DFT results

At the r2SCAN shifted to the HSE06 gap level, CaThV₂O₈ [No. 119] shows a n(E ⊥ c) at 589 nm of 2.01 and a refractive index n in the crystallographic c direction at λ = 589 nm of 2.19.

At the r2SCAN shifted to the HSE06 gap level, Ac₃Tc₂O₁₀ [No. 12] shows a refractive index at 589 nm for light polarized at 23° to a of 2.42, a refractive index (589 nm, 50° from c) of 2.66 and a refractive index for 589 nm light polarised at an angle of 21° to the b-axis of 2.70.

According to r2SCAN+rVV10 shifted to the HSE06 gap, Cr₂ZrO₈ [No. 164] has a n(E ⊥ c) at 589 nm of 2.37 and a refractive index n in the crystallographic c direction at λ = 589 nm of 2.39.

At the r2SCAN shifted to the HSE06 gap level, NaSm₂CuS₄ [No. 63] shows a refractive index at 589 nm for light polarized along a of 2.60, a refractive index n along [010] at λ = 589 nm of 2.57 and a refractive index n in the crystallographic c direction at λ = 589 nm of 2.71.